DFT results

[r2SCAN+rVV10] SrGeAs2 (space group C2/c, no. 15): conduction-band effective mass at 11° from the a axis = 0.29 m_e, effective electron mass in the b direction = 0.31 m_e, electron effective mass m_e* at 11° from the (001) normal = 1.5 m_e